Calculated properties

- ordered CdSn<sub>0.5</sub>Ge<sub>0.5</sub>P<sub>2</sub> [I-4, tetragonal]: r²SCAN ΔE<sub>hull</sub> 4 meV/atom, cohesive energy E<sub>c</sub> 3.02 eV atom⁻¹, crystal density 4.68 g cm⁻³, heat of formation with spin-orbit effects included -0.170 eV atom⁻¹